Calculated properties

monoclinic Ca$_3$Cu$_2$Au$_4$ (space group C2/m, #12)
functional: r²SCAN
cell volume per atom: 21.2 Å3/atom

MgAl2Se2S2 (space group R-3m)
functional: HSE
theoretical smallest direct band-gap energy E$_g$,dir: 3.29 eV
theoretical band gap in the presence of spin-orbit coupling: 3.25 eV

RbAg2AsS4 (space group I-42m)
functional: r²SCAN
mass per unit volume: 4.28 g/cm3
decomposition energy ΔE$_d$ (compound minus competing phases): -8 meV atom⁻¹
cohesive energy E$_c$: 3.10 eV/atom

tetragonal Rb$_4$FeS$_4$ (space group P4$_2$/nmc, #137)
functional: r2SCAN+rVV10
Rb-site V$_{zz}$: 3.45 ×10²¹ V/m²
EFG asymmetry parameter η at the Rb site: 0.19
magnitude of the Rb quadrupole coupling constant: 11.1 MHz
highest Rb NQR frequency: 5.61 MHz
Fe-site V$_{zz}$: 0.97 ×10²¹ V/m²
EFG asymmetry parameter η at the Fe site: 0.00

orthorhombic Sc$_3$RhPt$_2$ (space group Cmmm, #65)
functional: r²SCAN
ΔE$_f$: -1.22 eV/atom

tetragonal AgSiBO$_4$ (space group I$\bar{4}$, #82), T/K = 300
functional: r²SCAN
κ$_{lat}$: 7.7 W m⁻¹ K⁻¹
phonon thermal conductivity of the isotopically pure crystal: 7.8 W m⁻¹ K⁻¹
polycrystalline lattice thermal conductivity (100 nm grain size): 5.6 W m⁻¹ K⁻¹
lattice component of thermal diffusivity: 3.4 mm²/s
volumetric specific heat at constant volume: 2.28 MJ/(m³ K)
specific-heat-weighted anharmonic phonon linewidth in percent of frequency: 1.8

Ga6As5Sb (space group P3m1)
functional: r2SCAN+D3(BJ)
cell volume per atom: 23.4 Å3/atom

NbPt (space group Pmma)
functional: r²SCAN
ΔE$_f$: -0.69 eV/atom

tetragonal SrRuRhP$_2$ (space group I$\bar{4}$m2, #119), Sr-site Hf (Hf$_{\mathrm{Sr}}$), 1 out of 5
functional: SOGGA
mean density of states in a window of roughly ±0.4 eV centred on E$_F$: 0.484 states/eV per atom

monoclinic Fe$_2$Pt$_5$ (space group C2/c, #15)
functional: r²SCAN
free-carrier plasma frequency: 3.61 eV
√⟨v_F²⟩: 3.23 ×10⁵ m/s
λ × ρ$_0$: 16.7 ×10⁻¹⁶ Ω m²
lowest free-carrier plasma energy: 3.20 eV
ħω_p (max): 3.84 eV
resistivity–mean free path product along the best axis: 14.8 ×10⁻¹⁶ Ω m²

KCeAgTe3 (space group P21/m)
functional: r2SCAN+rVV10
energy separation between the two highest valence bands: 0.34 eV

Al2O3 (space group R-3)
functional: r²SCAN
mass per unit volume: 3.86 g/cm3
decomposition energy ΔE$_d$ (compound minus competing phases): 86 meV atom⁻¹
cohesive energy E$_c$: 6.36 eV/atom
experimental value: Al2O3 (phase not stated): density = 3.97 g/cm³ (fibre), cohesive energy = 3060 kJ/mol, or 6.343 eV per atom (enthalpy of atomization)

monoclinic C$_{36}$H$_{38}$N$_4$O$_2$ (space group C2, #5)
functional: r2SCAN+rVV10
n-type DOS effective mass: 3.7 m0
effective conduction band density of states (300 K): 1.8e+20 cm^-3
E$_{CB2}$ − E$_{CB1}$: 0.01 eV
hole eff. mass: 27 m0
m*$_{DOS}$,h: 12 m0
effective density of states at the valence band edge at 300 K: 1e+21 cm^-3

filled skutterudite CeFe4P12 (space group Im-3), S on P's site, in the growth that favours it most
functional: r2SCAN with HSE06 band edges
remark: further charges may be stable
formation energy with the Fermi level at midgap: 1.17 eV

monoclinic CsKGeTeS$_2$ (space group C2/m, #12)
functional: r2SCAN+rVV10
closest Ge–S contact distance: 2.16 Å
closest Ge–Te contact distance: 2.52 Å
closest K–S contact distance: 3.19 Å
closest Cs–S contact distance: 3.49 Å

tetragonal Ba$_2$Hg (space group I4/mmm, #139)
functional: DFT-LDA
mean density of states in a window of roughly ±0.2 eV centred on E$_F$: 0.985 states/eV per atom
mean Fermi speed: 4.295 10⁵ m/s